orthorhombic IrInSn$_{2}$ [Cmcm]
functional: r²SCAN
modulus of rigidity (G): 42.2 GPa
Young's modulus: 112 GPa
Poisson ratio (ν): 0.32
D$_{calc}$: 10.5 g/cc
incompressibility K: 105 GPa
universal elastic anisotropy (A$_{U}$): 0.43

trigonal Sc$_{3}$Mg$_{7}$N$_{2}$ [P$\bar{3}$m1]
functional: r²SCAN
r2SCAN resistivity of a square wire of width 8 nm at 300 K: 21.2 μΩ cm
phonon-limited mass resistivity at 300 K: 35.6 μΩ cm g/cm³